First-principles data

ordered Bi₂Te₂.₅S₀.₅ in R3̄m / r2SCAN+rVV10 / hydrogenic donor binding energy 0.8 meV / aB* of a hydrogen-like donor 151.9 Å / static dielectric constant for point-charge screening 59.2